Simulation summary

When yttrium rhenium platinum silicide (Y2RePt3Si4) (#115) is calculated with HSE12s, the atomic volume is 16.9 A^3/atom.
We ran r²SCAN+rVV10 on lead indium iodide (Pb2InI5) (#140) and found that its atomic volume is 37.0 A^3/atom.
We ran r²SCAN+U on barium cobalt oxide (BaCoO2) (#152) (at a temperature of 300 K) and found that its κph is 2.6 W/mK, its phonon thermal conductivity of the isotopically pure crystal is 2.6 W/mK, its lattice thermal conductivity including grain-boundary scattering (100 nm grains) is 1.8 W/mK, its thermal diffusivity α (lattice only) is 1.2 mm²/s, its CV is 2.14 MJ/(m³ K) and its anharmonic phonon linewidth as a percentage of phonon frequency (weighted by heat capacity) is 3.2.
When magnesium cadmium bromide (MgCd2Br6) (#12) is calculated with r²SCAN+rVV10, the exfoliation energy normalised by in-plane area is 12.0 meV Å⁻², the E_exf is 54 meV per atom, the ionization potential (IP) of the isolated layer is 7.54 eV and the monolayer electron affinity χ is 3.43 eV.
We ran r²SCAN+U on SrFe4O8 (P-1) and found that its second-order elastic constant C11 is 252 GPa, its second-order elastic constant C12 is 73.9 GPa, its second-order elastic constant C13 is 30.0 GPa, its second-order elastic constant C22 is 206 GPa, its second-order elastic constant C23 is 32.5 GPa and its second-order elastic constant C33 is 114 GPa.
When the (101) surface plane of lanthanum scandium antimonide (LaScSb) (#139) (terminated by a half-occupied layer of Sc, with La beneath) is calculated with r²SCAN+rVV10, the atom-projected moment m of the Sc atoms closest to the surface is 0.56 μ_B and the atom-projected moment m of the La atoms closest to the surface is 0.20 μ_B.
When palladium platinum sulfide (PdPtS2) (#47) (at a temperature of 300 K) is calculated with DFT-r2SCAN, the 50% thermal conductivity accumulation frequency is 66 cm^-1 and the 90% thermal conductivity accumulation frequency is 131 cm^-1.
When Cu2CdSnSTe3 (#8) is calculated with DFT (LDA), the computed widest band gap in the vicinity of the Fermi level is 0.242 eV and the computed energy separation between the highest filled and lowest empty states is 0.000 eV.